DFT results

Compound; Space group; Functional; Result
H₆PdSr; R3̄m; DFT (r2SCAN); "volume of the conventional unit cell (hexagonal axes) 248.8 Å³; number of atoms in the cell 24"
tungsten mononitride; P6₃/mmc; DFT (r2SCAN); "cell volume 40.20 Å³; number of formula units Z 2"
WV3P4; Pm; PET-OMat-S (machine-learned potential); "unit cell volume 109.9 Å³; number of atoms in the cell 8"
Nb7Si; I4/mmm; MACE-MPA-0 (machine-learned potential); unit cell volume (16 atoms) 278.3 Å³